{"compound": "tetragonal lithium metaborate", "method": "r2SCAN0", "cell volume V (Z = 4) [Å³]": 111.8}
{"compound": "Cu2CdSiS4", "space_group": "Pnma", "method": "r2SCAN+rVV10", "cell volume V [Å³]": 610.9, "number of formula units Z": 4}
{"compound": "BaSr2TiO5", "space_group": "P4/ncc", "method": "r2SCAN meta-GGA", "unit cell volume [Å³]": 571.7, "number of atoms in the cell": 36, "volume per atom [Å³]": 15.88}
{"compound": "Nb6TeSe", "space_group": "Pm-3", "method": "mBEEF", "unit cell volume [Å³]": 137.5, "number of formula units Z": 1}